crystal & symmetry & theory & net magnetic moment [μB/atom] \\
\hline
K2Ti5O8N2 & #12 & DFT-r2SCAN & 0.00 \\
LaRh2O6 & #162 & DFT-r2SCAN & 0.00 \\
SrCdGe & P63/mmc & DFT-r2SCAN & 0.00 \\
HgPt2Te4 & #227 & r²SCAN+rVV10 & 0.00 \\
BeFeCl5 & C2/c & r²SCAN+U & 0.00 \\
MgSiTe3 & #43 & r²SCAN+rVV10 & 0.00 \\
chalcopyrite CaGeN2 & - & DFT-PBE & 0.00 \\
Ni6O7 & C2/m & r²SCAN+U & 0.00 \\
Ba4GeNI & #107 & DFT-r2SCAN & 0.00 \\
LiCrVTe3 & R-3 & r²SCAN+rVV10 & 1.00 \\
Ba2Eu2Hf3O10 & #139 & DFT-PBE & 0.82 \\
RbSiH3 & P21/m & r²SCAN+rVV10 & 0.00 \\
TiNi4Si & #65 & DFT-r2SCAN & 0.00 \\
rhombohedral SbI3 & - & rev-vdW-DF2 & 0.00 \\
TlMnFeS3 & Ama2 & DFT-r2SCAN & 0.00 \\
Sn2P2SeS5 & #7 & DFT-r2SCAN & 0.00 \\